Simulation summary

PBEsol+DMFT gives TaCo (Pm$\bar{3}$m) (remark: not the ground state) a largest lasting moment of a d shell in the paramagnet of 0.806 μB, a largest instantaneous moment of a d shell of 1.585 μB and a mass enhancement of the quasiparticles of 2.154.

r²SCAN gives TiNiRhGe (I$\bar{4}$m2) a mean interband ε2 from 800 to 2500 nm of 31.

r2SCANh gives ZrTiO4Br4 (C2) a theoretical smallest direct gap of 3.130 eV.

rSCAN gives InGa$_3$NSb$_3$ (P3m1) (remark: doubtful: it includes the strain energy of another functional's geometry) a formation energy of 0.1 eV/atom.